Calculated properties

In2Al3P5 in No. 160 by PET-OMat-S (machine-learned potential) → unit cell volume (hexagonal axes) 688.6 Å³, number of formula units Z 3
BiSbAsTe3SI in No. 160 by rev-vdW-DF2 → cell volume V (hexagonal axes, 24 atoms) 754.3 Å³, volume per atom 31.43 Å³